Simulation summary

Within DFT (PBE), bismuth tellurochloride [P63mc, #186] is found to have a D_calc of 5.51 g/cm3, an energy above the lowest-energy combination of other phases of -29 meV/atom and a cohesive energy of 2.75 eV atom⁻¹. Within r2SCAN meta-GGA, BaMg3Pt2 [P6/mmm] is found to have a D_calc of 7.35 g/cm3, a cohesive energy of 3.73 eV atom⁻¹ and an electronic DOS g(EF) of 0.36 per eV per atom.